First-principles data

Formula  Space group  System  Method  Result
BeGeN2  P41212  -  r²SCAN  density 4.72 g/cm³; energy above competing phases 49 meV/atom; cohesive energy 5.01 eV/atom
Lu12Y11NbO26(O2)11  P1  -  r²SCAN  formation energy -3.19 eV per atom
Sr2Au4Zn3Ge  P-4m2  -  r²SCAN  calculated band gap with spin-orbit coupling 0.00 eV
Ga5AlP4As2  P3m1  -  RS-DDH  calculated band gap 0.97 eV
Ba4Cu3ScO9  Pm-3n  temp. 600 K  r²SCAN  frequency below which heat is carried (50%) 61 cm-1; frequency below which heat is carried (90%) 159 cm-1
Mg3Ni  P42/mnm  -  revTPSS  magnetic moment 0.00 μB per atom
YSbS3  P21/m  S-on-Sb antisite defect  r2SCAN+rVV10 with HSE06 band edges  zero phonon line (electron capture at charge +1) 0.71 eV; relaxation energy (electron capture at charge +1) 0.75 eV; mean phonon energy (electron capture at charge +1) 18 meV; lower bound on the Huang Rhys factor (electron capture at charge +1) 42.2; classical barrier to nonradiative capture (electron capture at charge +1) 0.00 eV
Sc4GeTe4(101) slab  C2/m  outermost layer Sc4GeTe4, subsurface Sc4GeTe4  r2SCAN+rVV10  work function 4.64 eV